Calculations on A-type neodymium sesquioxide with LAK (remark: other calculations of this phase find no net moment) yield a magnetic moment per formula unit of 6.0 μB.
Calculations on Hf2CdN (P63/mmc) with r2SCAN yield a magnetic moment of 0.00 μB/formula unit.